We ran r2SCAN+rVV10 shifted to the HSE06 gap on C21H15FO (C2) and found that its direct absorption onset at α = 1 μm⁻¹ is 3.15 eV, its calculated blueshift of the absorption onset from the bandgap is 0.03 eV, its direct absorption onset at α = 10 μm⁻¹ is 3.20 eV, its coefficient of direct absorption for 589 nm light is 0.00 per μm and its ideal solar cell efficiency for a 0.5 μm thick absorber with direct absorption only is 2.3 %.
When the 121Sb Mössbauer parameters of Sc6FeSb2 (P-62m) is calculated with r2SCAN, the Sb Mössbauer shift δ (w.r.t. InSb) is 1.80 mm/s, the Sb quadrupole coupling constant is 0.12 mm/s, the main component Vzz of the EFG tensor at Sb is -0.28 ×10²¹ V/m² and the electric field gradient asymmetry η at the antimony nucleus is 0.00.
When CsTl (Fddd) is calculated with r2SCAN, the calculated smallest direct gap is 0.56 eV and the calculated fundamental gap including spin–orbit effects is 0.43 eV.
When β-HfMo2O8 (C2/c) is calculated with r2SCAN+rVV10, the interband spacing to the next-higher band at the electron band edge is 0.26 eV, the smallest energy separation to the next band among states near the valence band maximum is 0.00 eV, the smallest principal effective mass of holes is 2.23 m_e, the largest principal effective mass of holes is 7.53 m_e, the depth of the highest opposite-spin valence state below the valence band maximum is 0.00 eV and the energy separation to the next band at the valence band maximum is 0.08 eV.